Computed values

FeNi₂Na₂O₆ (#12) by r2SCAN+U shifted to the HSE06 gap => computed onset energy in excess of the band gap Eg 0.05 eV, photon energy hν at the 10 per micron onset of direct absorption 2.79 eV, optical absorption coefficient for vertical transitions at a wavelength of 589 nm 0.00 per μm, ideal solar cell efficiency for a 0.5 μm thick absorber with direct absorption only 13.7 %
V₂NpLi₃S₆ (#12) by r2SCAN shifted to the HSE06 gap => computed onset energy in excess of the band gap Eg 0.06 eV, photon energy hν at the 10 per micron onset of direct absorption 1.42 eV, ideal solar cell efficiency for a 0.5 μm thick absorber with direct absorption only 30.7 %
PtFr₃O₄ (#139) by r2SCAN shifted to the HSE06 gap => computed onset energy in excess of the band gap Eg 0.07 eV, photon energy hν at the 10 per micron onset of direct absorption 2.31 eV, optical absorption coefficient for vertical transitions at a wavelength of 589 nm 2.3 per μm, ideal solar cell efficiency for a 0.5 μm thick absorber with direct absorption only 18.8 %
PdNdKO₃ (#12) by r2SCAN shifted to the HSE06 gap (remark: 4f levels left out) => computed onset energy in excess of the band gap Eg 0.62 eV, photon energy hν at the 10 per micron onset of direct absorption 3.48 eV, optical absorption coefficient for vertical transitions at a wavelength of 589 nm 0.00 per μm, ideal solar cell efficiency for a 0.5 μm thick absorber with direct absorption only 3.7 %
Ti₂ON₂ (#1) by r2SCAN shifted to the HSE06 gap => computed onset energy in excess of the band gap Eg 0.56 eV, photon energy hν at the 10 per micron onset of direct absorption 2.98 eV, optical absorption coefficient for vertical transitions at a wavelength of 589 nm 0.041 per μm, ideal solar cell efficiency for a 0.5 μm thick absorber with direct absorption only 10.9 %
AgCuPtF6 (P42nm) by r2SCAN shifted to the HSE06 gap => computed onset energy in excess of the band gap Eg 0.05 eV, photon energy hν at the 10 per micron onset of direct absorption 1.48 eV, optical absorption coefficient for vertical transitions at a wavelength of 589 nm 55 per μm, ideal solar cell efficiency for a 0.5 μm thick absorber with direct absorption only 32.2 %
MnAg₂GeTe₄ (#121) by r2SCAN+rVV10 shifted to the HSE06 gap => computed onset energy in excess of the band gap Eg 0.03 eV, photon energy hν at the 10 per micron onset of direct absorption 1.38 eV, optical absorption coefficient for vertical transitions at a wavelength of 589 nm 14 per μm, ideal solar cell efficiency for a 0.5 μm thick absorber with direct absorption only 24.4 %
TlPdUSe3 (Cmcm) by r2SCAN+rVV10 shifted to the HSE06 gap => computed onset energy in excess of the band gap Eg 0.16 eV, photon energy hν at the 10 per micron onset of direct absorption 0.87 eV, optical absorption coefficient for vertical transitions at a wavelength of 589 nm 19 per μm, ideal solar cell efficiency for a 0.5 μm thick absorber with direct absorption only 16.4 %
tetragonal Ruddlesden–Popper Mn₂Ca₃O₇ by r2SCAN+U shifted to the HSE06 gap => computed onset energy in excess of the band gap Eg 0.47 eV, photon energy hν at the 10 per micron onset of direct absorption 3.25 eV, optical absorption coefficient for vertical transitions at a wavelength of 589 nm 0.00 per μm, ideal solar cell efficiency for a 0.5 μm thick absorber with direct absorption only 6.0 %
NpScLi₂Te₄ (#10) by r2SCAN+rVV10 shifted to the HSE06 gap => computed onset energy in excess of the band gap Eg 0.08 eV, photon energy hν at the 10 per micron onset of direct absorption 1.74 eV, optical absorption coefficient for vertical transitions at a wavelength of 589 nm 17 per μm, ideal solar cell efficiency for a 0.5 μm thick absorber with direct absorption only 25.4 %
Zn₂CdTe₃ (#9) by r2SCAN+rVV10 shifted to the HSE06 gap => computed onset energy in excess of the band gap Eg 0.04 eV, photon energy hν at the 10 per micron onset of direct absorption 3.12 eV, optical absorption coefficient for vertical transitions at a wavelength of 589 nm 1.7 per μm, ideal solar cell efficiency for a 0.5 μm thick absorber with direct absorption only 20.7 %
Zr₂EuPbO₆ (#44) by r2SCAN shifted to the HSE06 gap => computed onset energy in excess of the band gap Eg 0.03 eV, photon energy hν at the 10 per micron onset of direct absorption 2.39 eV, optical absorption coefficient for vertical transitions at a wavelength of 589 nm 3.2 per μm, ideal solar cell efficiency for a 0.5 μm thick absorber with direct absorption only 23.4 %
C₁₃H₈Co₂MoO₇ (#2) by r2SCAN+rVV10 shifted to the HSE06 gap => computed onset energy in excess of the band gap Eg 0.10 eV, photon energy hν at the 10 per micron onset of direct absorption 2.51 eV, optical absorption coefficient for vertical transitions at a wavelength of 589 nm 0.00 per μm, ideal solar cell efficiency for a 0.5 μm thick absorber with direct absorption only 11.7 %
La₂S₃ (#11) by r2SCAN+rVV10 shifted to the HSE06 gap => computed onset energy in excess of the band gap Eg 0.77 eV, photon energy hν at the 10 per micron onset of direct absorption 3.60 eV, optical absorption coefficient for vertical transitions at a wavelength of 589 nm 0.00 per μm, ideal solar cell efficiency for a 0.5 μm thick absorber with direct absorption only 6.7 %
UNaRb₂Te₄ (#10) by r2SCAN+rVV10 shifted to the HSE06 gap => computed onset energy in excess of the band gap Eg 0.08 eV, photon energy hν at the 10 per micron onset of direct absorption 1.70 eV, optical absorption coefficient for vertical transitions at a wavelength of 589 nm 17 per μm, ideal solar cell efficiency for a 0.5 μm thick absorber with direct absorption only 28.2 %
RaIrF6 (R-3) by r2SCAN shifted to the HSE06 gap => computed onset energy in excess of the band gap Eg 0.07 eV, photon energy hν at the 10 per micron onset of direct absorption 5.42 eV, optical absorption coefficient for vertical transitions at a wavelength of 589 nm 0.00 per μm, ideal solar cell efficiency for a 0.5 μm thick absorber with direct absorption only 4.7 %
ScGdO₂ (#166) by r2SCAN shifted to the HSE06 gap => computed onset energy in excess of the band gap Eg 0.25 eV, photon energy hν at the 10 per micron onset of direct absorption 1.09 eV, optical absorption coefficient for vertical transitions at a wavelength of 589 nm 44 per μm, ideal solar cell efficiency for a 0.5 μm thick absorber with direct absorption only 15.4 %
Co₃Hg₂O₈ (#2) by r2SCAN+U shifted to the HSE06 gap => computed onset energy in excess of the band gap Eg 0.20 eV, photon energy hν at the 10 per micron onset of direct absorption 2.23 eV, optical absorption coefficient for vertical transitions at a wavelength of 589 nm 0.00 per μm, ideal solar cell efficiency for a 0.5 μm thick absorber with direct absorption only 17.7 %
CrLaOS₂ (#62) by r2SCAN shifted to the HSE06 gap => computed onset energy in excess of the band gap Eg 0.47 eV, photon energy hν at the 10 per micron onset of direct absorption 2.62 eV, optical absorption coefficient for vertical transitions at a wavelength of 589 nm 0.00 per μm, ideal solar cell efficiency for a 0.5 μm thick absorber with direct absorption only 9.5 %
CuGdBaSeS₂ (#63) by r2SCAN+rVV10 shifted to the HSE06 gap => computed onset energy in excess of the band gap Eg 0.61 eV, photon energy hν at the 10 per micron onset of direct absorption 3.39 eV, optical absorption coefficient for vertical transitions at a wavelength of 589 nm 0.00 per μm, ideal solar cell efficiency for a 0.5 μm thick absorber with direct absorption only 8.1 %
Ir₂RaO₆ (#162) by r2SCAN shifted to the HSE06 gap => computed onset energy in excess of the band gap Eg 0.37 eV, photon energy hν at the 10 per micron onset of direct absorption 1.87 eV, ideal solar cell efficiency for a 0.5 μm thick absorber with direct absorption only 23.4 %
Sr₅As₂P₆ (#12) by r2SCAN+rVV10 shifted to the HSE06 gap => computed onset energy in excess of the band gap Eg 0.40 eV, photon energy hν at the 10 per micron onset of direct absorption 2.30 eV, optical absorption coefficient for vertical transitions at a wavelength of 589 nm 1.0 per μm, ideal solar cell efficiency for a 0.5 μm thick absorber with direct absorption only 17.2 %
PaSr₂Tl₃S₆ (#12) by r2SCAN+rVV10 shifted to the HSE06 gap => computed onset energy in excess of the band gap Eg 0.54 eV, photon energy hν at the 10 per micron onset of direct absorption 3.58 eV, optical absorption coefficient for vertical transitions at a wavelength of 589 nm 0.00 per μm, ideal solar cell efficiency for a 0.5 μm thick absorber with direct absorption only 3.0 %
BiAgNa₂ (#63) by r2SCAN shifted to the HSE06 gap with spin–orbit coupling => computed onset energy in excess of the band gap Eg 0.17 eV, photon energy hν at the 10 per micron onset of direct absorption 1.27 eV, optical absorption coefficient for vertical transitions at a wavelength of 589 nm 47 per μm, ideal solar cell efficiency for a 0.5 μm thick absorber with direct absorption only 18.8 %
C14H26N4 (P-1) by r2SCAN+rVV10 shifted to the HSE06 gap => computed onset energy in excess of the band gap Eg 0.12 eV, photon energy hν at the 10 per micron onset of direct absorption 3.50 eV, optical absorption coefficient for vertical transitions at a wavelength of 589 nm 0.00 per μm, ideal solar cell efficiency for a 0.5 μm thick absorber with direct absorption only 1.2 %
Mn7V5O16 (P21/c) by r2SCAN+U shifted to the HSE06 gap => computed onset energy in excess of the band gap Eg 0.04 eV, photon energy hν at the 10 per micron onset of direct absorption 2.02 eV, optical absorption coefficient for vertical transitions at a wavelength of 589 nm 13 per μm, ideal solar cell efficiency for a 0.5 μm thick absorber with direct absorption only 27.2 %
ordered Hf₀.₅Zr₀.₅Se₀.₅S₂.₅ (#6) by r2SCAN+rVV10 shifted to the HSE06 gap => computed onset energy in excess of the band gap Eg 0.41 eV, photon energy hν at the 10 per micron onset of direct absorption 2.76 eV, optical absorption coefficient for vertical transitions at a wavelength of 589 nm 0.70 per μm, ideal solar cell efficiency for a 0.5 μm thick absorber with direct absorption only 18.7 %
IrInS (#31) by r2SCAN shifted to the HSE06 gap => computed onset energy in excess of the band gap Eg 0.33 eV, photon energy hν at the 10 per micron onset of direct absorption 1.67 eV, optical absorption coefficient for vertical transitions at a wavelength of 589 nm 30 per μm, ideal solar cell efficiency for a 0.5 μm thick absorber with direct absorption only 21.3 %
VC₂O₆ (#14) by r2SCAN+U shifted to the HSE06 gap => computed onset energy in excess of the band gap Eg 0.20 eV, photon energy hν at the 10 per micron onset of direct absorption 2.93 eV, optical absorption coefficient for vertical transitions at a wavelength of 589 nm 0.00 per μm, ideal solar cell efficiency for a 0.5 μm thick absorber with direct absorption only 6.6 %
orthorhombic RhLaO₃ by r2SCAN shifted to the HSE06 gap => computed onset energy in excess of the band gap Eg 0.20 eV, photon energy hν at the 10 per micron onset of direct absorption 2.61 eV, optical absorption coefficient for vertical transitions at a wavelength of 589 nm 0.00 per μm, ideal solar cell efficiency for a 0.5 μm thick absorber with direct absorption only 14.8 %
NdPrN₂ (#166) by r2SCAN shifted to the HSE06 gap (remark: 4f levels left out) => computed onset energy in excess of the band gap Eg 0.11 eV, photon energy hν at the 10 per micron onset of direct absorption 0.72 eV, optical absorption coefficient for vertical transitions at a wavelength of 589 nm 24 per μm, ideal solar cell efficiency for a 0.5 μm thick absorber with direct absorption only 16.4 %
ordered Cs₁.₅Na₀.₅TcO₄ (#12) by r2SCAN shifted to the HSE06 gap => computed onset energy in excess of the band gap Eg 0.03 eV, photon energy hν at the 10 per micron onset of direct absorption 1.88 eV, optical absorption coefficient for vertical transitions at a wavelength of 589 nm 0.71 per μm, ideal solar cell efficiency for a 0.5 μm thick absorber with direct absorption only 13.4 %